Simulation summary

At the DFT-PBEsol level, Na₂Se₅ [#12] (on the lattice of Na2Te5) shows a lowest zone-centre optic mode frequency (negative when imaginary) of -61.97 cm-1. At the DFT-r2SCAN level, BaAu₂SnGe [#129] shows a second-order elastic constant C11 of 103 GPa, a second-order elastic constant C12 of 41.5 GPa, a second-order elastic constant C13 of 59.7 GPa, a second-order elastic constant C33 of 104 GPa, a second-order elastic constant C44 of 34.9 GPa and a second-order elastic constant C66 of 25.7 GPa. At the r²SCAN+U+rVV10 level, CoPd2O6 [P-31m] shows a Pugh's ratio B/G of 1.59, a P-wave velocity VP of 4.86 km s⁻¹, a transverse acoustic velocity of 2.84 km s⁻¹, an average sound velocity of 3.15 km s⁻¹, a Debye temperature of 425 K and a lower limit of lattice thermal conductivity of 1.2 W/(m·K). At the DFT-r2SCAN level, NaCoTiSe₃ [#11] shows a me* of 0.97 m0. According to r²SCAN+rVV10, C8H10N4NiO6S2 [P-1] has a per-atom electron population of the occupied Ni(3d) states of 8.3, an occupied Ni 3d band centre relative to the VBM of -1.87 eV, a per-atom electron population of the occupied C(2p) states of 2.2, an occupied C 2p band centre relative to the VBM of -6.25 eV, a per-atom electron population of the occupied O(2p) states of 4.8 and an occupied O 2p band centre relative to the VBM of -4.65 eV. According to DFT-r2SCAN, AlB2P2As [Imm2] (at 7.5 GPa) has a lowest zone-centre optic mode frequency (negative when imaginary) of 115.8 cm-1. At the DFT-r2SCAN level, RuIr4Ga5 [P4/mmm] shows a Drude plasma energy ħΩ_p of 4.83 eV, an rms band velocity at the Fermi level of 8.51 ×10⁵ m/s, a λ × ρ0 of 19.5 ×10⁻¹⁶ Ω m², a smallest intraband plasma frequency of 4.45 eV, a maximum plasma energy ħω_p of 5.00 eV and a resistivity–mean free path product along the best axis of 17.9 ×10⁻¹⁶ Ω m². At the DFT-PBEsol level, SrCu4P2 [R-3m] shows a near-Fermi-level density of states (DOS, window half-width ≈ 0.2 eV) of 0.238 states/eV per atom, a modulus of rigidity (Hill average) of 32.37 GPa, an E_Hill of 87.76 GPa, a c11 of 189.8 GPa, a c12 of 86.30 GPa and a c13 of 54.60 GPa. At the DFT (LDA) level, InHSe [#2] (remark: doubtful: it relaxed to a cell whose proportions differ from the given one's by over 8%) shows a mean atomic volume of 22.3 Å³/atom. According to DFT-r2SCAN, MgZn₂Al [#63] has a CIELAB lightness L* of 90, a color coordinate a* of -2, a yellowness (b*) of -3 and a CIE 1976 a,b chroma of 4. According to DFT-r2SCAN, KCuRuF₆ [#5] has a net magnetization of 0.16 T. At the DFT-r2SCAN level, Ca₃ZnO [#140] shows a mean atomic volume of 22.1 Å³/atom. At the DFT-HSE06 level, ordered Cs₀.₅Na₁.₅S₅ [#14] shows a calculated direct band gap of 2.89 eV, a calculated band gap with SOC of 2.80 eV, a ρ_calc of 2.23 g/cm^3 and an E_hull (compound itself excluded from the hull) of 12 meV/atom. According to DFT-r2SCAN, PbGa₂S₄ [#70] has a mean Bader charge on lead atoms of 1.20 e, a mean Bader charge on gallium atoms of 1.32 e and a mean Bader charge on sulfur atoms of -0.96 e. According to DFT-r2SCAN, NaZnSnAs [P212121] has an enthalpy of formation of -0.29 eV/atom. At the DFT-r2SCAN level, the Ni₄Ga₃Ge (112̄0) surface [#146] (no spin) shows a specific surface energy of 1.48 J m-2. At the DFT-r2SCAN level, NdMoO₄Br [#2] shows an enthalpy of formation of -2.63 eV/atom. According to r²SCAN+U, CoFe₂PaO₆ [#7] has a cobalt electric field gradient (Vzz) of 8.34 ×10²¹ V/m², a Co-site field-gradient asymmetry parameter of 0.58, a magnitude of the Co quadrupole coupling constant of 84.7 MHz and a Co NQR frequency ν_NQR (highest line) of 17.5 MHz. According to full matrix elements in PBEsol, on HSE06's bands, suredaite (PbSnS₃) has a hole mobility calculated with full matrix elements of 44 cm²/Vs. At the DFT-r2SCAN level, CaPtSi [#14] shows a calcium electric field gradient (Vzz) of -1.30 ×10²¹ V/m², a Ca-site field-gradient asymmetry parameter of 0.44, a magnitude of the Ca quadrupole coupling constant of 1.28 MHz, a Ca NQR frequency ν_NQR (highest line) of 0.269 MHz, a silicon electric field gradient (Vzz) of -3.21 ×10²¹ V/m² and a Si-site field-gradient asymmetry parameter of 0.74. At the DFT-r2SCAN level, Cu₃SnSe₃S [#8] shows a modulus of elasticity in shear of 24.8 GPa, an E-modulus of 66.7 GPa, a Poisson's ratio (μ) of 0.34, a ρ_calc of 5.58 g/cm^3, a bulk modulus under hydrostatic loading of 70.9 GPa and a universal elastic anisotropy index of 0.93. According to r²SCAN+rVV10, MnRu₂Se₅ [#29] has a ρ_calc of 7.25 g/cm^3, an E_hull (compound itself excluded from the hull) of 83 meV/atom and an atomisation energy per atom of 4.36 eV/atom. According to DFT-r2SCAN, AgPt₂O₆ [#162] has a mean Bader charge on silver atoms of 1.15 e, a mean Bader charge on platinum atoms of 1.81 e and a mean Bader charge on oxygen atoms of -0.79 e. According to DFT-r2SCAN, Heusler HfCu2Al [Fm-3m] (remark: without LO-TO splitting) has a highest optical phonon frequency at Γ of 265 cm-1. According to DFT-HSE06, LaAuInGe2 [I-4m2] has a near-Fermi-level density of states (DOS, window half-width ≈ 0.2 eV) of 0.254 states/eV per atom. According to DFT-r2SCAN, Ca3Ge5 [Cmcm] has a mean Bader charge on calcium atoms of 1.36 e and a mean Bader charge on germanium atoms of -0.82 e. At the DFT-HSE06 level, AlPO4 [P-43n] shows a calculated bandgap energy of 7.49 eV. In the lab, AlPO4 (phase not stated) shows an optical gap of 8.1 eV. At the r²SCAN+U level, Sr₄Ti₄O₁₁ [#38] shows a density of states at the Fermi level of 0.17 per eV per atom. At the r²SCAN+rVV10 level, C₆H₁₂PN₃S [#160] shows an average Bader volume of C of 8.0 Å3, an average Bader volume of H of 6.3 Å3, an average Bader volume of P of 7.8 Å3, an average Bader volume of N of 11.0 Å3 and an average Bader volume of S of 35.3 Å3. According to DFT-r2SCAN, Mg₂Cd₃S₃Te₂ [#160] has a mean atomic volume of 28.2 Å³/atom. At the r²SCAN+rVV10 shifted to the HSE06 gap level, KTlBeBr₄ [#11] shows a direct absorption edge (α = 1 μm⁻¹) of 5.29 eV, a calculated optical absorption onset relative to Eg of 0.13 eV, a direct absorption edge (α = 10 μm⁻¹) of 5.35 eV, a direct absorption coefficient at 589 nm of 0.00 per μm and a limiting efficiency of a 0.5-micrometre-thick solar cell based on the direct absorption spectrum of 0.0 %. According to r²SCAN+rVV10, NaInP2S6 [Fdd2] has a me* along c of 0.48 m0, an electron effective mass along the a axis of 2.3 m0 and a b-axis electron effective mass of 4.8 m0.